Calculated properties

At the r2SCAN+rVV10 level, AgCoP2S6 in C2, monoclinic shows a cell volume V (Z = 2) of 384.6 Å³.